[r2SCAN+rVV10] HfGeS₄ (Cmc2₁), calculated at 300 K: median vg (heat carriers, highest-κ direction) = 2.2 km s⁻¹, median phonon scattering time for heat-carrying modes in the direction of best heat conduction = 19 ps
[r²SCAN] CaGa₅ (Immm): electric field gradient Vzz at Ca = -0.87 ×10²¹ V/m², Ca quadrupolar asymmetry parameter ηQ = 0.81, absolute value of the nuclear quadrupole coupling constant of calcium = 0.856 MHz, highest-frequency Ca NQR line = 0.170 MHz
[r2SCAN+U] Cs₂KCeCl₆ (Fm-3m): distance to the convex hull = 21 meV per atom, crystal density = 2.93 g cm⁻³
[r²SCAN] C15 PrOs₂: wavelength of the dip in R(λ) = 520 nm, reflectance at the dip minimum = 64 %
[r²SCAN] RhSi₂O(PO₄)₃ (P321): εs = 5
[r2SCAN+U] Ni₃Mn₃Te₂O₁₆ (Cm): volume = 11 Å3/atom
[HSE06 + SOC] SrCa₂BN₃ (P4/mmm), mobile electrons: thermopower S with 1e+18 carriers/cm³ at 600 K = -464 μV K⁻¹, thermopower S with 1e+19 carriers/cm³ at 600 K = -270 μV K⁻¹, thermopower S with 1e+20 carriers/cm³ at 600 K = -105 μV K⁻¹
[PET-OMAD-S (machine-learned potential)] CsAlSe₃ (Cc): lowest Γ-point phonon frequency excluding acoustic modes (imaginary reported as negative) = 25.01 1/cm
[r²SCAN] Ta₃Nb₂B₆ (Cmmm): unscreened Drude ħω_p = 5.22 eV, smallest principal value of unscreened ħω_p = 4.99 eV, energy of the lowest-lying plasmon = 23.17 eV, −ε′/ε″ (633 nm) = 0.05, solar absorptance of an opaque sample = 40 %, daylight transmission at 10 nm thickness = 25 %
[r2SCAN+DMFT at 600 K with a fixed double counting] NbMn4P5 (P-6m2), double counting: fixed, bands: r2scan, kelvin: 600: spectral weight on magnetic ions normalised to the total at the poorer edge of the DMFT energy gap, assigned 0 if there is no gap or a broad band sets it = 0.00 %
[r²SCAN] Li₅Hg₄Pb (P4/mmm): N(EF) = 0.30 per eV per atom
[GGA-PBEsol] WPtCu (P-6m2): lowest Γ-point phonon frequency excluding acoustic modes (imaginary reported as negative) = 81.54 1/cm
[r²SCAN] LaCu₂Zn₃ (P6/mmm): absorption cross section per unit volume of a small sphere in water from 400 to 700 nm = 22 μm²/μm³, absorption cross section per unit volume of a small sphere in water from 700 to 1350 nm = 4.4 μm²/μm³
[HSE] Y₃CuGeS₇ (P6₃), S-site N, on the 2b lattice site, (x, y, z) = (1/3, 2/3, 0.79) (remark: further charges may be stable): (0/-1) CTL above the VBM = 0.64 eV, (0/-1) CTL below the CBM = 2.22 eV
[OFR2] trimanganese dinitride (I4/mmm), +1% biaxial strain parallel to (001) (remark: not the ground state): computed energy band gap = 0.0 eV
[GGA-PBEsol] pentacopper silicide (P-62m): enthalpy of formation = -0.1 eV atom⁻¹